First-principles data

formula; symmetry; method; remark; result
monoclinic Ca₂Rh₂Be; C2/c; r2SCAN meta-GGA; -; "cell volume 376.2 Å³; number of formula units Z 4; volume per atom 18.81 Å³"
Li2Ba2WO6; R-3m; HSE06 hybrid DFT; -; "cell volume (hexagonal axes) 441.2 Å³; number of atoms in the cell 33"
trigonal K₂IrF₆ (potassium hexafluoroiridate(IV)); P-3m1; MACE-MPA-0 (machine-learned potential); -; "cell volume 147.1 Å³; number of formula units Z 1; volume per atom 16.34 Å³"
tetragonal MgHgSn₂P₄; I-4; r2SCAN+rVV10; -; "cell volume 399.0 Å³; number of formula units Z 2; volume per atom 24.94 Å³"
tetragonal Mg₂ZrAu; P4₂/mmc; r2SCAN meta-GGA; -; "cell volume 157.2 Å³; number of atoms in the cell 8"
orthorhombic SrZnO₂ (strontium zinc oxide); Pnma; rigid-ion Morse (force field); -; "cell volume 222.9 Å³; number of formula units Z 4; volume per atom 13.93 Å³"
hexagonal K₂Pb₃ThF₁₂; P-6; r2SCAN meta-GGA; -; "cell volume 283.1 Å³; number of atoms in the cell 18; volume per atom 15.73 Å³"
rhombohedral InSb₃Se₄Te₂; R3m; PBE+D3(BJ); -; "cell volume (hexagonal axes) 824.9 Å³; number of atoms in the cell 30"
Lu2O3; Pnma; SevenNet-0+D3(BJ) (machine-learned potential); -; "cell volume 231.3 Å³; number of atoms in the cell 20"
cubic Na₃PO₄ (trisodium phosphate); P-43m; r2SCAN meta-GGA; -; "cell volume 107.4 Å³; number of atoms in the cell 8"
monoclinic CoNi₇Si₃Ge; Pm; PET-OMat-S (machine-learned potential); -; cell volume (Z = 1) 133.8 Å³
monoclinic NaVO₃ (sodium metavanadate); Pm; r2SCAN meta-GGA; -; "cell volume 58.45 Å³; number of atoms in the cell 5"
trigonal CaMg₂AsP; P3m1; r2SCAN meta-GGA; -; cell volume (Z = 1) 111.6 Å³
tetragonal SnPb₃Ge₄; I-42m; PET-OMAD-S (machine-learned potential); -; cell volume (16 atoms) 494.2 Å³
half-Heusler LiCdP; F-43m; DFT (PBEsol); -; "cell volume (Z = 4) 220.0 Å³; volume per atom 18.33 Å³"
monoclinic Mg₃HgO₄; C2/m; optB88-vdW; -; "cell volume 174.3 Å³; number of atoms in the cell 16"
tetragonal Ni₅PtSn₂; I4/mmm; r2SCAN meta-GGA; -; "cell volume 212.6 Å³; number of atoms in the cell 16"
tetragonal HfVTe; P4/nmm; r2SCAN meta-GGA; -; "cell volume (6 atoms) 137.5 Å³; volume per atom 22.91 Å³"
VPbS2; P63/mmc; PET-MAD-S 1.6 (machine-learned potential); -; "cell volume (Z = 2) 161.9 Å³; volume per atom 20.24 Å³"
rhombohedral ZnMnTi₂O₆; R3; r2SCAN+U; -; "cell volume (hexagonal axes, 30 atoms) 318.9 Å³; volume per atom 10.63 Å³"
CaCdO2; R-3m; DFT-LDA; -; cell volume (hexagonal axes, 12 atoms) 154.4 Å³
orthorhombic LaAuInGa₂; Imm2; PET-OMAD-S (machine-learned potential); -; "cell volume 215.5 Å³; number of formula units Z 2"
triclinic N₄IBr₃Cl₄; P-1; PET-OMat-S+D3(BJ) (machine-learned potential); -; "cell volume 346.9 Å³; number of formula units Z 1"
KGaSnSe4; I222; r2SCAN meta-GGA; -; "cell volume (14 atoms) 445.5 Å³; volume per atom 31.82 Å³"
scheelite-type NaO₄I; -; DFT (PBE); -; cell volume (Z = 4) 360.4 Å³
tetragonal AgIn₂Sn₂; I4mm; r2SCAN meta-GGA; doubtful: this method may have relaxed the cell to another structure than the given one; "cell volume 246.5 Å³; number of formula units Z 2"
orthorhombic Ta₂WMo₂; Fmm2; EAM (force field); -; cell volume (20 atoms) 329.8 Å³
C6H6IP; P21/m; PET-MAD-S 1.6+D3(BJ) (machine-learned potential); -; "cell volume 371.3 Å³; number of formula units Z 2; volume per atom 13.26 Å³"
hexagonal Mn₂VS₃; P6₃/mcm; r2SCAN+rVV10; -; cell volume (12 atoms) 197.5 Å³
B2 PdAl; Pm-3m; vdW-DF3-opt2; -; cell volume (2 atoms) 28.65 Å³
monoclinic Zr₆AsS₄; C2/m; r2SCAN meta-GGA; -; cell volume (22 atoms) 424.8 Å³
orthorhombic Si₁₃C; Imm2; r2SCAN meta-GGA; -; cell volume (28 atoms) 517.7 Å³